Calculated properties

Formula & Symmetry & Theory & Remark & Bulk over shear modulus & Longitudinal sound speed [km/s] & Transverse sound speed [km/s] & Mean sound speed [km/s] & Debye temperature [K] & Minimum lattice thermal conductivity [W/(m K)] \\
\hline
trigonal CaSr$_2$O$_3$ & #164 & DFT (r2SCAN) & - & 1.55 & 6.39 & 3.76 & 4.17 & 492 & 1.2 \\
trigonal CrLiRbO$_4$ & #159 & DFT (r2SCAN) & - & 2.20 & 4.16 & 2.22 & 2.48 & 291 & 0.74 \\
ScRh3Zn2 & P-3m1 & DFT (r2SCAN) & metallic, and in good metals electrons carry most of the heat & 2.47 & 5.38 & 2.76 & 3.09 & 380 & 1.0 \\
tetragonal PdIr$_3$La$_2$Ge$_4$ & #115 & DFT (r2SCAN) & metallic, and in good metals electrons carry most of the heat & 4.26 & 4.22 & 1.78 & 2.02 & 225 & 0.61 \\
triclinic GaCo$_4$ & #2 & DFT (r2SCAN) & metallic, and in good metals electrons carry most of the heat & 2.75 & 5.52 & 2.73 & 3.07 & 406 & 1.2 \\
orthorhombic Cu$_2$SiSe$_2$S & #36 & DFT (r2SCAN) & - & 2.25 & 5.00 & 2.64 & 2.95 & 327 & 0.79 \\
cubic AgSr$_3$N & #221 & r²SCAN+rVV10 & metallic, and in good metals electrons carry most of the heat & 1.78 & 4.02 & 2.28 & 2.53 & 248 & 0.52 \\
triclinic CuMn$_2$P$_2$O$_8$ & #2 & r²SCAN+U & - & 2.48 & 5.86 & 3.00 & 3.36 & 440 & 1.3 \\
Ti8Bi2Te & C2/m & DFT (r2SCAN) & metallic, and in good metals electrons carry most of the heat & 2.02 & 4.75 & 2.60 & 2.89 & 324 & 0.78 \\
orthorhombic NiTiZr & #62 & DFT (r2SCAN) & metallic, and in good metals electrons carry most of the heat & 3.31 & 5.40 & 2.50 & 2.82 & 328 & 0.88 \\
tetragonal InZn$_3$Pt$_4$ & #139 & DFT (r2SCAN) & metallic, and in good metals electrons carry most of the heat & 2.80 & 4.30 & 2.12 & 2.38 & 287 & 0.78 \\
tetragonal Zn$_4$ZrY$_3$ & #123 & DFT (r2SCAN) & metallic, and in good metals electrons carry most of the heat & 2.00 & 4.54 & 2.49 & 2.78 & 297 & 0.69 \\